According to PET-OMat-S (machine-learned potential), trigonal Sc$_3$N$_2$ in P$\bar{3}$m1 (+0.5% biaxial strain in the (0001) plane) has a volume per atom of 14.4 Å^3/atom.